Within PBEsol, ordered Ge₀.₂₅Sn₀.₂₅Si₀.₅O₂ (space group P2/m, #10) is found to have a volume of the unit cell of 111.1 Å³, a number of atoms in the cell of 12 and a volume per atom of 9.257 Å³.
K3SbS4 (space group Cmc21) was studied in PBE, where its cell volume equals 984.6 Å³ and its number of atoms in the cell equals 32.
Within r²SCAN+rVV10, C₁₂H₁₆Br₂O₂ (space group P-1, #2) is found to have a unit cell volume of 600.3 Å³ and a number of formula units Z of 2.
Within HSE06, intermetallic VNi (space group Pm-3m, #221) is found to have a cell volume of 25.20 Å³, a number of formula units Z of 1 and a volume per atom of 12.60 Å³.
Within r²SCAN+rVV10, YIr₃B (yttrium iridium boride) (space group Pm-3m, #221) is found to have a cell volume V of 73.40 Å³ and a number of formula units Z of 1.
Within r2SCAN, Ruddlesden-Popper Sr2SnO4 (space group I4/mmm) is found to have a unit cell volume (14 atoms) of 208.9 Å³.
Within PBE, SiGeO₄ (space group P-42₁m, #113) is found to have a cell volume of 107.2 Å³, a number of formula units Z of 2 and a volume per atom of 8.930 Å³.
Within r²SCAN+D3, NiCO3 (space group R-3c) (remark: D3 may have made this false) is found to have a cell volume (hexagonal axes, 30 atoms) of 265.2 Å³ and a volume per atom of 8.840 Å³.
Within PBEsol, intermetallic TiMoCu (space group P4/nmm, #129) is found to have a unit cell volume (6 atoms) of 85.12 Å³.
Within vdW-DF-cx, intermetallic Sc₃Ir₂Ag₃ (space group P-62m, #189) is found to have a unit-cell volume (Z = 1) of 143.5 Å³.
Within HSE06, Sn₄RuP₄ (tin ruthenium phosphide) (space group P1, #1) is found to have a unit cell volume of 196.6 Å³ and a number of atoms in the cell of 9.
Within WC, RuZrMo₄N₆ (ruthenium zirconium molybdenum nitride) (space group P3m1, #156) is found to have a unit-cell volume (12 atoms) of 122.8 Å³.
Within PET-MAD-S 1.6 (machine-learned potential), intermetallic Li₂Ga (space group P6₃/mmc, #194) is found to have a unit-cell volume (Z = 2) of 94.98 Å³.
Within PET-OMat-S+D3(BJ) (machine-learned potential), RhAlBr₆ (rhodium aluminum bromide) (space group C2, #5) is found to have a cell volume V of 422.9 Å³ and a number of formula units Z of 2.
Within r²SCAN+D4, B2 PdAl (space group Pm-3m, #221) is found to have a volume of the unit cell of 28.16 Å³ and a number of formula units Z of 1.
Within r2SCAN, B2 MgLa (space group Pm-3m, #221) is found to have a cell volume of 62.67 Å³, a number of atoms in the cell of 2 and a volume per atom of 31.34 Å³.